First-principles data

crystal & symmetry & system & method & remark & result \\
\hline
ThZr$_{2}$S$_{6}$ & No. 157 & - & r²SCAN+rVV10 & - & ρ 4.49 g/cc; E$_{coh}$ 5.93 eV per atom \\
palladium sulfate & No. 15 & vacancy on the Pd sublattice ($\mathrm{V_{Pd}}$), growth conditions most conducive to defect formation & r²SCAN with HSE06 band edges & further charges may be stable & midgap formation energy 1.35 eV \\
ScTiSnN & P-3m1 & - & r2SCAN meta-GGA & metallic, and in good metals electrons carry most of the heat & κ$_{e}$ (Wiedemann–Franz, 300 K) 31 W m-1 K-1; ratio of bulk modulus to shear modulus 1.53; longitudinal sound velocity 6.42 km s⁻¹; S-wave velocity V$_{S}$ 3.79 km s⁻¹; average speed of sound 4.20 km s⁻¹; Debye characteristic temperature 500 K; minimal lattice thermal conductivity (k$_{min}$) 1.2 W m-1 K-1 \\
CaAtCl & No. 12 & - & r²SCAN+rVV10 & - & conduction-band effective mass 1.30 mₑ \\